compound, symmetry, method, result, experimental value
trigonal Cl2FFr3, "P-3m1, trigonal", r2SCAN+rVV10, hole effective mass mh* in the (001) plane 4.4 m_0; hole effective mass along [001] 4.2 m_0, -
BCT-OZn, -, r2SCAN meta-GGA, hole effective mass mh* in the (001) plane 2.6 m_0; hole effective mass along [001] 0.46 m_0, "OZn (P63mc): hole mass = 0.59 m_e (in the basal plane, polaron mass); OZn (wurtzite, P63mc): hole mass = 0.59 m_e (along c, B valence band)"
orthorhombic Fe3S4Tl2, "Ibam, orthorhombic", r2SCAN meta-GGA, hole effective mass along b 3.7 m_0; hole effective mass along [001] 6.5 m_0; hole effective mass along a 12 m_0, -
monoclinic CaS7Y4, "Cm, monoclinic", r2SCAN meta-GGA, effective mass of holes at 3° to the ab-plane normal 0.36 m_0; effective mass of holes at 3° to the a-axis 1.7 m_0; hole effective mass along b 2.6 m_0, -
chrysoberyl-type BeCr2O4, -, r2SCAN+U, hole effective mass along b 6.7 m_0; hole effective mass along [001] 14 m_0; hole effective mass along a 44 m_0, -
RbCoRuCl6, C2, r2SCAN+U+rVV10, effective mass of holes at 5° to the a-axis 4.9 m_0; effective mass of holes at 5° to the ab-plane normal 28 m_0; hole effective mass along b 44 m_0, -
tetragonal BaS5Y2Zn, "I4/mcm, tetragonal", r2SCAN meta-GGA, hole effective mass mh* in the (001) plane 0.84 m_0; hole effective mass along [001] 0.76 m_0, -
K3ICl2, P-3m1, r2SCAN+rVV10, hole effective mass mh* in the (001) plane 1.6 m_0, -
trigonal Cl2La2Si, "P-3m1, trigonal", r2SCAN+rVV10, hole effective mass mh* in the (001) plane 1.2 m_0; hole effective mass along [001] 11 m_0, -
monoclinic Ca2O4Si, "C2, monoclinic", r2SCAN meta-GGA, hole effective mass mh* at 16° from the (100) normal 3.7 m_0; hole mass 16° off the c-axis 20 m_0; hole effective mass along b 21 m_0, -
triclinic O2PbRb2, "P-1, triclinic", r2SCAN+rVV10, mh* (20° from b*) 1.4 m_0; mh* at 15° from [110] 4.8 m_0; effective mass of holes at 9° to the ab-plane normal 14 m_0, -
orthorhombic InTe3Y, "Ama2, orthorhombic", r2SCAN+rVV10, hole effective mass along a 0.20 m_0; hole effective mass along [001] 0.83 m_0; hole effective mass along b 1.4 m_0, -
Rb2GdTmO4, P-3m1, r2SCAN meta-GGA, hole effective mass mh* in the (001) plane 2.1 m_0, -
NaY2SbO6, R3, r2SCAN meta-GGA, hole effective mass mh* in the (001) plane 8.8 m_0; hole effective mass along [001] 14 m_0, -
orthorhombic O2Si, "C222_1, orthorhombic", r2SCAN meta-GGA, hole effective mass along [001] 1.4 m_0; hole effective mass along a 2.9 m_0, -
rhombohedral Br6CaMnNa2, "R3, rhombohedral", r2SCAN+U+rVV10, hole effective mass mh* in the (001) plane 26 m_0; hole effective mass along [001] 29 m_0, -